Calculated properties

* GaAl4Sb5 in R3m, carriers: electrons, level: amset-hse06, length: 16, thickness: 5, oxide: 1, gates: 2, supply: 0.7, off: -8: HSE06 hybrid DFT subthreshold swing (SS) of the n-channel transistor 67 mV per decade, n-channel DIBL coefficient 45 mV/V, channel electron mobility in the transport direction 3930 cm2/V·s, POP scattering rate for electrons in the channel 3.4 per ps